Calculated properties

Sc2NiAg [P4/mmm] | DFT-r2SCAN | Bader volume averaged over Sc sites: 11.5 Å3 | Bader volume averaged over Ni sites: 23.0 Å3 | Bader volume averaged over Ag sites: 25.3 Å3
C6H14N4O8S2 [Cc, no. 9] | r²SCAN+rVV10 | Bader volume averaged over C sites: 9.5 Å3 | Bader volume averaged over H sites: 2.7 Å3 | Bader volume averaged over O sites: 16.3 Å3 | Bader volume averaged over N sites: 13.5 Å3 | Bader volume averaged over S sites: 3.6 Å3
CuNi(CN)4 [Cmcm, no. 63] | r²SCAN+rVV10 | Bader volume averaged over Cu sites: 10.6 Å3 | Bader volume averaged over Ni sites: 10.9 Å3 | Bader volume averaged over C sites: 10.8 Å3 | Bader volume averaged over N sites: 19.1 Å3
Fe3Ni4Pd [Pmma, no. 51] | DFT-r2SCAN | Bader volume averaged over Fe sites: 10.7 Å3 | Bader volume averaged over Ni sites: 11.5 Å3 | Bader volume averaged over Pd sites: 14.9 Å3
Cu8Ge [I4/mmm, no. 139] | DFT-r2SCAN | Bader volume averaged over Cu sites: 11.5 Å3 | Bader volume averaged over Ge sites: 14.4 Å3
Bi3RhO7 [C2221] | DFT-r2SCAN | Bader volume averaged over Bi sites: 16.6 Å3 | Bader volume averaged over Rh sites: 11.4 Å3 | Bader volume averaged over O sites: 12.9 Å3
Sr2MgIr4Sb3 [P-4m2, no. 115] | DFT-r2SCAN | Bader volume averaged over Sr sites: 18.0 Å3 | Bader volume averaged over Mg sites: 6.0 Å3 | Bader volume averaged over Ir sites: 26.6 Å3 | Bader volume averaged over Sb sites: 22.0 Å3
LaEuGa3O7 [Cmm2] | DFT-r2SCAN | Bader volume averaged over La sites: 19.0 Å3 | Bader volume averaged over Eu sites: 18.8 Å3 | Bader volume averaged over Ga sites: 9.0 Å3 | Bader volume averaged over O sites: 15.3 Å3
LaZn2Al5 [Immm, no. 71] | DFT-r2SCAN | Bader volume averaged over La sites: 23.6 Å3 | Bader volume averaged over Zn sites: 23.4 Å3 | Bader volume averaged over Al sites: 15.8 Å3
Na2TbYSe4 [P2/m] | r²SCAN+rVV10 | Bader volume averaged over Na sites: 9.5 Å3 | Bader volume averaged over Tb sites: 16.7 Å3 | Bader volume averaged over Y sites: 15.1 Å3 | Bader volume averaged over Se sites: 37.7 Å3
MgCrF5 [P21/c] | r²SCAN+U | Bader volume averaged over Mg sites: 4.8 Å3 | Bader volume averaged over Cr sites: 7.5 Å3 | Bader volume averaged over F sites: 14.1 Å3
Sr2Au6In [P-3m1, no. 164] | DFT-r2SCAN | Bader volume averaged over Sr sites: 18.2 Å3 | Bader volume averaged over Au sites: 24.9 Å3 | Bader volume averaged over In sites: 19.3 Å3
AgCr2PaO8 [I-4m2] | DFT-r2SCAN | Bader volume averaged over Ag sites: 15.7 Å3 | Bader volume averaged over Cr sites: 7.7 Å3 | Bader volume averaged over Pa sites: 15.2 Å3 | Bader volume averaged over O sites: 14.2 Å3
Ru5CuAl6 [Immm] | DFT-r2SCAN | Bader volume averaged over Ru sites: 22.5 Å3 | Bader volume averaged over Cu sites: 14.5 Å3 | Bader volume averaged over Al sites: 5.2 Å3
KCu4As2 [R-3m] | DFT-r2SCAN | Bader volume averaged over K sites: 21.5 Å3 | Bader volume averaged over Cu sites: 13.0 Å3 | Bader volume averaged over As sites: 25.7 Å3
C12H22Au2Cl6F4P2 [C2/m] | r²SCAN+rVV10 | Bader volume averaged over Au sites: 31.4 Å3 | Bader volume averaged over C sites: 8.6 Å3 | Bader volume averaged over P sites: 11.2 Å3 | Bader volume averaged over H sites: 6.4 Å3 | Bader volume averaged over Cl sites: 31.3 Å3 | Bader volume averaged over F sites: 14.5 Å3
Li3PmHo2S6 [C2/m, no. 12] | DFT-r2SCAN | Bader volume averaged over Li sites: 4.0 Å3 | Bader volume averaged over Pm sites: 17.8 Å3 | Bader volume averaged over Ho sites: 14.9 Å3 | Bader volume averaged over S sites: 31.5 Å3
YMgRhAu [F-43m] | DFT-r2SCAN | Bader volume averaged over Y sites: 14.0 Å3 | Bader volume averaged over Mg sites: 6.1 Å3 | Bader volume averaged over Rh sites: 27.1 Å3 | Bader volume averaged over Au sites: 28.9 Å3
Mg4Au2Ga [R-3m, no. 166] | DFT-r2SCAN | Bader volume averaged over Mg sites: 6.8 Å3 | Bader volume averaged over Au sites: 41.7 Å3 | Bader volume averaged over Ga sites: 25.4 Å3
C15H11FO [P-1, no. 2] | r²SCAN+rVV10 | Bader volume averaged over C sites: 10.6 Å3 | Bader volume averaged over H sites: 6.1 Å3 | Bader volume averaged over O sites: 17.8 Å3 | Bader volume averaged over F sites: 16.5 Å3
Fr2KCrF6 [Fm-3m] | r²SCAN+U | Bader volume averaged over Fr sites: 36.6 Å3 | Bader volume averaged over K sites: 18.3 Å3 | Bader volume averaged over Cr sites: 7.5 Å3 | Bader volume averaged over F sites: 14.9 Å3
Ta2Ru5ZnB2 [P4/mbm, no. 127] | DFT-r2SCAN | Bader volume averaged over Ta sites: 12.8 Å3 | Bader volume averaged over Ru sites: 15.3 Å3 | Bader volume averaged over Zn sites: 10.8 Å3 | Bader volume averaged over B sites: 7.0 Å3
Ca2YZn3 [P4/mmm, no. 123] | DFT-r2SCAN | Bader volume averaged over Ca sites: 15.3 Å3 | Bader volume averaged over Y sites: 17.9 Å3 | Bader volume averaged over Zn sites: 31.3 Å3
NdTe2 [P4/nmm] | r²SCAN+rVV10 | Bader volume averaged over Nd sites: 20.7 Å3 | Bader volume averaged over Te sites: 35.6 Å3